First-principles data

At the DFT (r2SCAN) level, Nb3PSe3 in P63/m shows a lightness (L*) of 69, a colour parameter a* of 0.00, a b* value of 2 and a CIELAB chroma of 2.

At the DFT (r2SCAN) level, Ba3Cu4Si4 in C2/m shows a lightness (L*) of 73, a colour parameter a* of 6, a b* value of 14 and a CIELAB chroma of 15.

At the DFT (r2SCAN) level, LaCo4 in I4/mmm shows a lightness (L*) of 79, a colour parameter a* of 1, a b* value of 1 and a CIELAB chroma of 1.

According to DFT (r2SCAN), B2GaRh5Y2 in P4/mbm has a lightness (L*) of 75, a colour parameter a* of -2, a b* value of 3 and a CIELAB chroma of 3.

According to DFT (r2SCAN), Cu2HfSi in Cmcm has a lightness (L*) of 77, a colour parameter a* of 1, a b* value of 2 and a CIELAB chroma of 3.

According to DFT (r2SCAN), IrNi5Sc6 in Cmmm has a lightness (L*) of 65, a colour parameter a* of 9, a b* value of -2 and a CIELAB chroma of 9.

According to DFT (r2SCAN), Hf2MgPd3 in P-3m1 has a lightness (L*) of 68, a colour parameter a* of 9, a b* value of 9 and a CIELAB chroma of 13.

At the DFT (r2SCAN) level, Au2DySi2 in I4/mmm shows a lightness (L*) of 76, a colour parameter a* of -1, a b* value of -1 and a CIELAB chroma of 2.

At the DFT (r2SCAN) level, BaIn3Sn2 in C2/m shows a lightness (L*) of 83, a colour parameter a* of 0.00, a b* value of 1 and a CIELAB chroma of 1.

At the DFT (r2SCAN) level, Ac4Rh3 in C2/m shows a lightness (L*) of 75, a colour parameter a* of 0.00, a b* value of -1 and a CIELAB chroma of 1.

At the DFT (r2SCAN) level, AgLa2Si2 in P4/mbm shows a lightness (L*) of 74, a colour parameter a* of 0.00, a b* value of -2 and a CIELAB chroma of 2.

At the DFT (r2SCAN) level, AgCa2 in P-62m shows a lightness (L*) of 89, a colour parameter a* of -3, a b* value of 8 and a CIELAB chroma of 8.

At the DFT (r2SCAN) level, CaGa4Pd2Ru in R-3m shows a lightness (L*) of 78, a colour parameter a* of -3, a b* value of 11 and a CIELAB chroma of 11.

At the DFT (r2SCAN) level, Au3CaLa2 in P4/mmm shows a lightness (L*) of 84, a colour parameter a* of -9, a b* value of 25 and a CIELAB chroma of 27.

According to DFT (r2SCAN), Y2Ni3AuSi4 in P-4m2 has a lightness (L*) of 73, a colour parameter a* of 2, a b* value of 0.00 and a CIELAB chroma of 2.

According to DFT (r2SCAN), CaRh5Y4 in P4/mmm has a lightness (L*) of 73, a colour parameter a* of 5, a b* value of 15 and a CIELAB chroma of 16.

At the DFT (r2SCAN) level, BCa2Pd6 in Fm-3m shows a lightness (L*) of 77, a colour parameter a* of 3, a b* value of 5 and a CIELAB chroma of 6.

According to DFT (r2SCAN), Sc2Ni3Rh in R-3m has a lightness (L*) of 84, a colour parameter a* of -2, a b* value of 4 and a CIELAB chroma of 4.

At the DFT (r2SCAN) level, Ag2Au8In3 in C2/m shows a lightness (L*) of 89, a colour parameter a* of 1, a b* value of 7 and a CIELAB chroma of 7.

According to DFT (r2SCAN), AuBiC2Hf4 in P-6m2 has a lightness (L*) of 78, a colour parameter a* of -3, a b* value of 14 and a CIELAB chroma of 14.

According to DFT (r2SCAN), Pd12Si6Sr in R-3m has a lightness (L*) of 77, a colour parameter a* of -3, a b* value of 5 and a CIELAB chroma of 6.

According to DFT (r2SCAN), Ni4ScZn8 in I4/mmm has a lightness (L*) of 79, a colour parameter a* of -1, a b* value of -1 and a CIELAB chroma of 1.

At the DFT (r2SCAN) level, N5PY3 in I4/mcm shows a lightness (L*) of 43, a colour parameter a* of -5, a b* value of -6 and a CIELAB chroma of 8.

According to DFT (r2SCAN), Cu3Pd2Zn3 in Pmmm has a lightness (L*) of 84, a colour parameter a* of 2, a b* value of 10 and a CIELAB chroma of 10.